Simulation summary

When Li2GeTe3 (Imm2) is calculated with PBEsol, the lowest optical phonon at the zone centre (negative if imaginary) is 14.09 cm⁻¹. When ordered In<sub>0.125</sub>Ga<sub>0.375</sub>Al<sub>0.5</sub>As (R3m) is calculated with r2SCAN, the lowest optical phonon at the zone centre (negative if imaginary) is 31.49 cm⁻¹. When ScInW<sub>2</sub>O<sub>8</sub> (P-3m1) (at 4 GPa) is calculated with r2SCAN, the lowest optical phonon at the zone centre (negative if imaginary) is -56.99 cm⁻¹, the mean electronic relative permittivity is 3.709, the long-wavelength refractive index (mean over directions) is 1.926 and the birefringence (extraordinary less ordinary index) is -0.108. When ordered Sn<sub>0.1</sub>Ge<sub>0.3</sub>Si<sub>0.6</sub> (I-4m2) (-1% uniaxial strain along [110]) is calculated with r2SCAN, the lowest optical phonon at the zone centre (negative if imaginary) is 69.37 cm⁻¹. When ordered Cd<sub>0.5</sub>Zn<sub>0.5</sub>SiP<sub>2</sub> (I-4) is calculated with r2SCAN, the lowest optical phonon at the zone centre (negative if imaginary) is 85.72 cm⁻¹, the mean lattice thermal conductivity at 300 K is 15.61 W/(m K), the lattice thermal conductivity across the c axis at 300 K is 15.72 W/(m K), the lattice thermal conductivity along the c axis at 300 K is 15.37 W/(m K) and the mean lattice thermal conductivity at 300 K with a single isotope of each element is 16.16 W/(m K). We ran SevenNet-0 (machine-learned potential) on In5NAs3Sb (R3m) (at 0.5 GPa) and found that its lowest optical phonon at the zone centre (negative if imaginary) is 19.06 cm⁻¹. When InGa<sub>2</sub>Al<sub>3</sub>As<sub>4</sub>Sb<sub>2</sub> (Cm) (-3% uniaxial strain along [100]) is calculated with PBEsol, the lowest optical phonon at the zone centre (negative if imaginary) is 36.79 cm⁻¹. When LaNiSi<sub>2</sub> (R-3m) is calculated with r2SCAN, the lowest optical phonon at the zone centre (negative if imaginary) is 137.1 cm⁻¹, the resistivity from phonons at 300 K (in the basal plane) is 17.15 μΩ cm, the resistivity from phonons at 300 K (along c) is 26.42 μΩ cm, the electron-phonon coupling constant λ is 0.297 and the electrons' mean free path at 300 K is 8.799 nm. When HgZn2Sn2Te5 (Imm2) is calculated with r2SCAN, the lowest optical phonon at the zone centre (negative if imaginary) is -89.65 cm⁻¹. We ran PBEsol+U+SOC on ordered Cd<sub>0.25</sub>Zn<sub>0.75</sub>S<sub>0.25</sub>Te<sub>0.75</sub> (R3m) and found that its lowest optical phonon at the zone centre (negative if imaginary) is 46.41 cm⁻¹. When Cu<sub>2</sub>SnS<sub>3</sub> (Imm2) (at 3 GPa) is calculated with HSE06, the lowest optical phonon at the zone centre (negative if imaginary) is 61.86 cm⁻¹. When InGaI6 (C2) is calculated with r2SCAN+D3(BJ), the lowest optical phonon at the zone centre (negative if imaginary) is 44.18 cm⁻¹. When ordered Mg<sub>0.5</sub>Cd<sub>0.5</sub>PtIn (P-4m2) (+1% biaxial strain in the (001) plane) is calculated with r2SCAN, the lowest optical phonon at the zone centre (negative if imaginary) is 72.99 cm⁻¹. We ran HSE06 on YWO<sub>4</sub> (Cmmm) (-3% biaxial strain in the (001) plane, other dimensions held) and found that its lowest optical phonon at the zone centre (negative if imaginary) is -52.66 cm⁻¹. When SrPb<sub>5</sub>Te<sub>6</sub> (C2/m) is calculated with PET-OMat-S (machine-learned potential), the lowest optical phonon at the zone centre (negative if imaginary) is 19.46 cm⁻¹. When Ni<sub>2</sub>AgAl<sub>3</sub> (Cmmm) is calculated with r2SCAN, the lowest optical phonon at the zone centre (negative if imaginary) is 69.56 cm⁻¹. We ran HSE12 on AgAuIn<sub>2</sub> (P4/mmm) (at 10 GPa) and found that its lowest optical phonon at the zone centre (negative if imaginary) is 71.91 cm⁻¹. When Pb<sub>2</sub>CaAsBr<sub>2</sub>Cl (P4/mmm) (on the lattice of Pb2CaSbBr2Cl) is calculated with PET-OMAD-S (machine-learned potential), the lowest optical phonon at the zone centre (negative if imaginary) is -42.95 cm⁻¹. When AuCd<sub>2</sub>AlSe<sub>4</sub> (I-42m) is calculated with N12, the lowest optical phonon at the zone centre (negative if imaginary) is 14.81 cm⁻¹. We ran r2SCAN on Heusler MgPd<sub>2</sub>In and found that its lowest optical phonon at the zone centre (negative if imaginary) is 107.0 cm⁻¹. We ran HISS on LaCuS2 (P3m1) and found that its lowest optical phonon at the zone centre (negative if imaginary) is 29.87 cm⁻¹. We ran PBEsol on AgCuAl<sub>4</sub> (P4/mcc) and found that its lowest optical phonon at the zone centre (negative if imaginary) is 61.95 cm⁻¹, its resistivity from phonons at 300 K (in the basal plane) is 8.641 μΩ cm, its resistivity from phonons at 300 K (along c) is 6.691 μΩ cm, its electron-phonon coupling constant λ is 0.456 and its electrons' mean free path at 300 K is 11.91 nm. When Ta<sub>2</sub>AgPdAl<sub>2</sub> (C2/m) (on the lattice of Ta2CuPdAl2) is calculated with EAM (force field) (remark: doubtful: it relaxed to a cell whose proportions differ from the given one's by over 8%), the lowest optical phonon at the zone centre (negative if imaginary) is -79.17 cm⁻¹. When SrMg<sub>3</sub>SnN<sub>4</sub> (Cm) is calculated with PBEsol, the lowest optical phonon at the zone centre (negative if imaginary) is 57.71 cm⁻¹.